Compound; Symmetry; Functional; Electron population outside the atomic regions per formula unit
ScHfAu; P4mm, #99; DFT-r2SCAN; 0.08
Sc12Pt6Bi; Im-3, #204; DFT-r2SCAN; 0.11